orthorhombic tin(IV) fluoride [Ccce, #68] was studied in r2SCAN with spin–orbit coupling, where its r2SCAN gap with the coupling equals 4.17 eV.
orthorhombic zinc tantalate [Imm2, #44] was studied in r2SCAN with spin–orbit coupling, where its r2SCAN gap with the coupling equals 3.34 eV. When ZnTa2O6 (Pbcn) is measured, the band gap is 4.36 eV.
Within r2SCAN with spin–orbit coupling, antifluorite dicalcium silicide is found to have a r2SCAN gap with the coupling of 0.78 eV. Experiment gives Ca2Si (Pnma) a band gap of 0.9 eV (298 K, from conductivity slope or optical absorption edge, not stated which).
K8I3Br4Cl [R-3m] was studied in r2SCAN with spin–orbit coupling, where its r2SCAN gap with the coupling equals 4.38 eV.
monoclinic ScGa<sub>2</sub>Br<sub>5</sub> [C2/c, #15] was studied in r2SCAN with spin–orbit coupling, where its r2SCAN gap with the coupling equals 2.27 eV.
CsGeClF2 [P21/m] was studied in r2SCAN with spin–orbit coupling, where its r2SCAN gap with the coupling equals 3.89 eV.
Within r2SCAN with spin–orbit coupling, monoclinic MgCdTeSe [Cc, #9] is found to have a r2SCAN gap with the coupling of 1.86 eV.
C12H12N10O10S2Zn [P-1] was studied in r2SCAN with spin–orbit coupling, where its r2SCAN gap with the coupling equals 3.75 eV.
cubic Rb<sub>2</sub>CaCdCl<sub>6</sub> [Fm-3m, #225] was studied in r2SCAN with spin–orbit coupling, where its r2SCAN gap with the coupling equals 4.94 eV.
Within r2SCAN with spin–orbit coupling, Na7O2I2Cl [I4/mmm] is found to have a r2SCAN gap with the coupling of 2.88 eV.
Within r2SCAN with spin–orbit coupling, monoclinic PdCrO<sub>4</sub> [C2/c, #15] is found to have a r2SCAN gap with the coupling of 1.26 eV.
orthorhombic Ag<sub>4</sub>(SeO<sub>4</sub>)I<sub>2</sub> [Pna2<sub>1</sub>, #33] was studied in r2SCAN with spin–orbit coupling, where its r2SCAN gap with the coupling equals 1.24 eV.
Within r2SCAN with spin–orbit coupling, orthorhombic CaIn<sub>2</sub>Se<sub>4</sub> [Cccm, #66] is found to have a r2SCAN gap with the coupling of 1.99 eV.
tetragonal SrAl<sub>4</sub>Sb<sub>2</sub>O<sub>12</sub> [I4/m, #87] was studied in r2SCAN with spin–orbit coupling, where its r2SCAN gap with the coupling equals 4.23 eV.
Within r2SCAN with spin–orbit coupling, tetragonal C<sub>33</sub>H<sub>20</sub> [I-4, #82] is found to have a r2SCAN gap with the coupling of 3.50 eV.
rhombohedral Li<sub>3</sub>SbSe<sub>3</sub> [R3c, #161] was studied in r2SCAN with spin–orbit coupling, where its r2SCAN gap with the coupling equals 2.33 eV.
Within r2SCAN with spin–orbit coupling, orthorhombic PbInBr<sub>2</sub>F [Pmmn, #59] is found to have a r2SCAN gap with the coupling of 2.20 eV.
C15H11Br2N3Zn [C2/c] was studied in r2SCAN with spin–orbit coupling, where its r2SCAN gap with the coupling equals 2.69 eV.
Within r2SCAN with spin–orbit coupling, monoclinic SrPtGeO<sub>5</sub> [C2/c, #15] is found to have a r2SCAN gap with the coupling of 0.61 eV.
Within r2SCAN with spin–orbit coupling, monoclinic La<sub>2</sub>Ag<sub>2</sub>As<sub>3</sub> [C2/m, #12] is found to have a r2SCAN gap with the coupling of 0.17 eV.
orthorhombic BaSr<sub>2</sub>PbS<sub>4</sub> [Imma, #74] was studied in r2SCAN with spin–orbit coupling, where its r2SCAN gap with the coupling equals 2.49 eV.
Within r2SCAN with spin–orbit coupling, rhombohedral Li<sub>3</sub>CaReN<sub>3</sub> [R-3, #148] is found to have a r2SCAN gap with the coupling of 1.26 eV.
monoclinic Sr<sub>2</sub>Ge<sub>3</sub>O<sub>8</sub> [C2/m, #12] was studied in r2SCAN with spin–orbit coupling, where its r2SCAN gap with the coupling equals 3.51 eV.
Within r2SCAN with spin–orbit coupling, tetragonal KTl<sub>2</sub>LuF<sub>6</sub> [I4/m, #87] is found to have a r2SCAN gap with the coupling of 3.75 eV.